{"formula": "rock-salt SrO", "sg": "Fm-3m", "xc": "HSE06 with spin-orbit coupling where it matters, at 300 K", "density-of-states mass of the electrons in HSE06 [mₑ]": 1.19}
{"formula": "InTa7O19", "sg": "P-6c2", "xc": "HSE06 with spin-orbit coupling where it matters, at 300 K", "density-of-states mass of the electrons in HSE06 [mₑ]": 2.34}